Ge-Te-Sb glass (32 at.% Te and 19 at.% Sb, balance Ge)
functional: r2SCAN+rVV10
remark: a learned potential made the glass
dens.: 5.63 g cm⁻³

Mn₇Ni₄Al₅ [P4mm, No. 99]
functional: r2SCAN
mass per unit volume: 6.13 g cm⁻³
crystal binding energy relative to isolated atoms: 4.07 eV atom⁻¹
Fermi-level density of states: 0.496 per eV per atom

As2Te3 [P21/c]
functional: r2SCAN+rVV10
mass per unit volume: 5.73 g cm⁻³
energy relative to the most stable decomposition products: 23 meV/atom
crystal binding energy relative to isolated atoms: 2.71 eV atom⁻¹
expt.: density = 6.1 g/cm³; As2Te3 (C2/m): cohesive energy = 2.64 eV per atom (heats of formation)

Cr₂GeO₅ [Pmmn, No. 59]
functional: r2SCAN+U
mass per unit volume: 4.96 g cm⁻³
energy relative to the most stable decomposition products: 24 meV/atom

NbMnB₄ [P6/mmm, No. 191]
functional: r2SCAN
mass per unit volume: 6.16 g cm⁻³
energy relative to the most stable decomposition products: 32 meV/atom
crystal binding energy relative to isolated atoms: 6.28 eV atom⁻¹
Fermi-level density of states: 0.28 per eV per atom

Cu₃IrAl₈ [Pm3̄m, No. 221]
functional: r2SCAN
mass per unit volume: 5.155 g cm⁻³
mean nearest-neighbour distance: 2.499 Å
length of lattice vector a: 5.777 Å
average distance from the Al site to its 4 nearest neighbors: 2.502 Å

Nd₅SbTe₄ [I4/m, No. 87]
functional: r2SCAN+rVV10
mass per unit volume: 7.06 g cm⁻³
energy relative to the most stable decomposition products: 0 meV/atom
Fermi-level density of states: 0.53 per eV per atom

Pr₂Ni₂Cd [P4/mbm, No. 127]
functional: r2SCAN
mass per unit volume: 7.80 g cm⁻³
energy relative to the most stable decomposition products: 21 meV/atom
Fermi-level density of states: 0.63 per eV per atom

tin gallium silicon oxide glass (Ga/(Sn+Ga+Si) = 0.29, Si/(Sn+Ga+Si) = 0.27)
functional: r2SCAN+rVV10
remark: a learned potential made the glass
mass density ρm: 5.088 g cm⁻³
modulus of elasticity: 106.748 GPa
average coordination number of the cations: 4.952
average distance between bonded atoms: 1.923 Å
formation energy per atom (E_form): -2.103 eV atom⁻¹

Ba2VP4 [I-42d]
functional: r2SCAN
mass per unit volume: 3.92 g cm⁻³
energy relative to the most stable decomposition products: 180 meV/atom
crystal binding energy relative to isolated atoms: 4.07 eV atom⁻¹

In₇Si [P2₁/m, No. 11]
functional: r2SCAN
mass per unit volume: 6.63 g cm⁻³
crystal binding energy relative to isolated atoms: 2.66 eV atom⁻¹
Fermi-level density of states: 0.37 per eV per atom

Sc₅As₂ [C2/c, No. 15]
functional: r2SCAN
mass per unit volume: 4.15 g cm⁻³